Computed values

| compound | symmetry | system | functional | remark | result |
|---|---|---|---|---|---|
| tetragonal scheelite BVO | I41/a | Pb on the Bi site (Pb_{Bi}) | DD-RSH-CAM | - | E(1−/1+) - E_VBM 1.05 eV; E_CBM - E(1−/1+) 2.85 eV |
| K4SI2 | I4/mmm | - | r²SCAN+rVV10 shifted to the HSE06 gap | - | n⊥c (λ = 589 nm) 1.74; refractive index nc at 589 nm 1.75 |
| CoNi3Cu | R3m | - | r²SCAN with spin–orbit coupling | - | μ₀M_spin 0.80 T |
| La4N2Te2S | C2/m | holes | r²SCAN with spin–orbit coupling | The undoped crystal's own electrons and holes change the coefficient by 10 μV/K or more up to 10¹⁹ per cm³ at 900 K, and the second set's often at heavier doping and lower temperature too. Those values hang on the gap, and on giving electrons and holes the same relaxation time. r2SCAN usually makes a gap too narrow. HSE06 gives these bands a gap of 1.10 eV | Seebeck coefficient S at T = 300 K and doping concentration 1e+18 cm⁻³ 467 μV K⁻¹; Seebeck coefficient S at T = 300 K and doping concentration 1e+19 cm⁻³ 274 μV K⁻¹; Seebeck coefficient S at T = 300 K and doping concentration 1e+20 cm⁻³ 115 μV K⁻¹; Seebeck coefficient S at T = 300 K and doping concentration 1e+21 cm⁻³ 44 μV K⁻¹ |